With hybrid DFT (HSE06), we obtain for the (110) face of WRu2Si in P4/mmm, #123 (4.0 Å thick film) (remark: doubtful: it includes the strain energy of another functional's geometry) a surface formation energy of 2.94 J/m^2.

With r2SCAN+rVV10, we obtain for AuSn2Bi in Cmcm, #63 an absorption cross section per unit volume of a small sphere in water from 400 to 700 nm of 10 μm²/μm³ and an absorption cross section per unit volume of a small sphere in water from 700 to 1350 nm of 2.5 μm²/μm³.

With r2SCAN+rVV10 shifted to the HSE06 gap, we obtain for Cs2ZnNp2S6 in C2/m, #12 a long-wavelength index of refraction of 2.20, a high-frequency dielectric constant ε∞ of 4.85, a RI at 589 nm of 2.35, a birefringence Δn at long wavelengths of 0.221, a birefringence Δn at 589 nm of 0.324 and an optical absorption edge at 1 μm⁻¹ (direct transitions only) of 2.44 eV.

With r2SCAN+rVV10, we obtain for Rb8PdI6 in Pm-3m an elastic shear modulus of 7 GPa and a tensile modulus of 19 GPa.

With PBEsol+DMFT at 600 K with a fixed double counting, we obtain for Mn3AlB4 in Pmmm, #47 (double counting: fixed, bands: pbesol, kelvin: 600) a magnetic-ion contribution to the states at the poorer edge of the DMFT gap (0 if there is no gap or a wide band sets it) of 0.00 %.

Calculations on K3USi2O8 in P-3m1, #164 with r2SCAN+U yield a number of 3p electrons per potassium atom in filled states of 6.0, a barycentre of the filled part of the K 3p band referenced to the valence band edge Ev of -12.21 eV, a number of 6d electrons per uranium atom in filled states of 1.7, a barycentre of the filled part of the U 6d band referenced to the valence band edge Ev of -4.07 eV, a number of 5f electrons per uranium atom in filled states of 2.5 and a barycentre of the filled part of the U 5f band referenced to the valence band edge Ev of -1.60 eV.

Calculations on electrons in AgIn3P2Se2 in P-4m2, #115 with HSE06+SOC yield a Seebeck coefficient α for a doping density of 1e+18/cm³ at 600 K of -286 uV/K and a Seebeck coefficient α for a doping density of 1e+19/cm³ at 600 K of -120 uV/K.

Calculations on C12H14CuF3O2 in P-1 with r2SCAN+rVV10 yield a H–C nearest-neighbor distance of 1.08 angstrom, a NN C–C separation of 1.26 angstrom, a C–O nearest-neighbor distance of 1.26 angstrom, a C–F nearest-neighbor distance of 1.34 angstrom and a Cu–C nearest-neighbor distance of 1.91 angstrom.

Calculations on C10F8 in P2_1/c, #14 (+2.4% strain along the [010] axis, no transverse cell relaxation) with HISS (remark: doubtful) yield an effective mass of electrons of 7.37 m0.

Calculations on the (120) face of MgZn3O4 in Pmn2_1, #31 with DFT (r2SCAN) yield a surface formation energy of 1.24 J/m^2.

With r2SCAN+D3(BJ), we obtain for indium monotelluride in P-1, #2 a frequency of the highest optical mode at Γ in the computed cell of 194.1 cm⁻¹.

Calculations on MgFeIn4 in Pmma with DFT (r2SCAN) yield a N(EF) of 0.34 per eV per atom.

With DFT (r2SCAN), we obtain for Mg2Rh5PtB2 in P4/mbm, #127 an absorption cross section per unit volume of a small sphere in water from 400 to 700 nm of 16 μm²/μm³ and an absorption cross section per unit volume of a small sphere in water from 700 to 1350 nm of 4.1 μm²/μm³.

With DFT (r2SCAN), we obtain for LaPdGeSi2 in I4mm, #107 a formation energy per atom of -0.70 eV/atom.

With r2SCAN+rVV10 with HSE06 band edges, we obtain for P42/mnm TaO2(100) on I-43d Bi4Si3O12(110) (remark: this method failed a lab check: a barrier's change between two metals on one substrate) an n-type SBH of 1.46 eV and a p-type SBH of 3.38 eV.

With DFT (r2SCAN), we obtain for VMoCr2 in Fm-3m, #225 an absorption cross section per unit volume of a small sphere in water from 400 to 700 nm of 6.8 μm²/μm³ and an absorption cross section per unit volume of a small sphere in water from 700 to 1350 nm of 4.6 μm²/μm³.